Simulation summary

Formula; Symmetry; Functional; Result
La2O2Cl; P4/nmm, tetragonal; r²SCAN+rVV10; "volume of the conventional unit cell 221.7 Å³; number of atoms in the cell 10"
Ca4TaSbN6; C2, monoclinic; PBEsol; "unit cell volume 371.1 Å³; number of atoms in the cell 24"
TiCo6Ge6; P6/mmm, hexagonal; vdW-DF; "unit cell volume 180.3 Å³; number of formula units Z 1"
rock-salt lanthanum arsenide; Fm-3m, cubic; PBEsol; cell volume (8 atoms) 228.5 Å³
BaCu6O4; Pbcn, orthorhombic; r²SCAN+U; "cell volume V (Z = 4) 678.9 Å³; volume per atom 15.43 Å³"
SnTaS2; P63/mmc, hexagonal; PBEsol; "unit cell volume 163.3 Å³; number of atoms in the cell 8"
LaIrPtSi2; P4/nmm, tetragonal; SevenNet-l3i5 (machine-learned potential); "volume of the conventional unit cell (10 atoms) 180.9 Å³; volume per atom 18.09 Å³"
Sc2NbMo3; R-3m, rhombohedral; PET-MAD-S 1.6 (machine-learned potential); "volume of the unit cell (hexagonal axes) 335.6 Å³; number of atoms in the cell 18"
Au2ZnGeS2Se2; Fmm2; PBEsol; "volume of the unit cell 716.3 Å³; number of formula units Z 4"
LiGaSe2; Pna21; r²SCAN+rVV10; volume of the unit cell (16 atoms) 369.0 Å³
Tl2CrUCl8; P-1, triclinic; r²SCAN+U+rVV10; "cell volume 348.5 Å³; number of formula units Z 1"
Ta3TiGe2Si6; C2, monoclinic; PET-OMat-S (machine-learned potential); conventional cell volume (Z = 2) 360.5 Å³
LuAgMgTe3; P3m1, trigonal; r²SCAN; unit-cell volume (6 atoms) 193.0 Å³
Sr8Mn3N8; C2/m; r²SCAN; volume of the unit cell (38 atoms) 728.5 Å³
InSn3; I4/mmm, tetragonal; PBEsol; cell volume V (8 atoms) 210.0 Å³
Ti6CO2; P-31m; r²SCAN; "cell volume 111.3 Å³; number of atoms in the cell 9"
VMo2Si3C6; P3m1, trigonal; SevenNet-0 (machine-learned potential); unit cell volume (12 atoms) 135.3 Å³
AlReTcO6; P42nm; r²SCAN; volume of the unit cell (Z = 2) 180.7 Å³
La3Re2N7; I4/mmm; r²SCAN; unit cell volume (24 atoms) 345.6 Å³
La2Pd3; Immm; r²SCAN; cell volume (10 atoms) 225.4 Å³
Ba2ScWO6; R-3m, rhombohedral; r²SCAN+U; unit cell volume (hexagonal axes, 30 atoms) 413.7 Å³
Zr3Ni2RhZn3; P-62m, hexagonal; r²SCAN; unit-cell volume (Z = 1) 142.2 Å³
ordered Nb0.5Ta0.5Mo2; Cmmm, orthorhombic; PET-OMat-S (machine-learned potential); "unit cell volume 198.3 Å³; number of atoms in the cell 12; volume per atom 16.53 Å³"
Al2GeSe; I-42d, tetragonal; MS1; "cell volume 382.4 Å³; number of atoms in the cell 16"